First-principles data

Compound & Symmetry & Theory & Real part of the dielectric function at 633 nm & ε″(633 nm) \\
\hline
HfTiCSe & R3m, no. 160 & r2SCAN & 4.5 & 13 \\
Ba₂ZnIn & P4/mmm, no. 123 & r2SCAN & -7.1 & 14 \\
La₂Cu₄Ga₃Al & P4̄m2, no. 115 & r2SCAN & -1.9 & 12 \\
Ca₂Pd₆Zn₉ & P6/mmm, no. 191 & r2SCAN & -12 & 13 \\
Sc2IrPd3Si4 & P-4m2 & r2SCAN & 3.8 & 20 \\
B2 HfRh & - & r2SCAN & -5.5 & 5.7 \\
TiCoAl₂ & Cmcm, no. 63 & r2SCAN & 0.84 & 19 \\
LaIr₂SnGe & P4/nmm, no. 129 & r2SCAN & -0.66 & 16 \\
ScTiCoNi & F4̄3m, no. 216 & r2SCAN & 1.5 & 18 \\
TiVCu & P4/nmm, no. 129 & r2SCAN & 7.5 & 28 \\
MgIr2Cu & C2/m & r2SCAN & -6.1 & 27 \\
ZrPd₂Al₅ & I4/mmm, no. 139 & r2SCAN & 5.1 & 28 \\
BaRh₂GaP & I4mm, no. 107 & r2SCAN & 0.14 & 14 \\
Hf₂AuGa₂ & P4/mbm, no. 127 & r2SCAN & 9.3 & 21 \\
MgNb5Ru6 & Immm & r2SCAN & 12 & 34 \\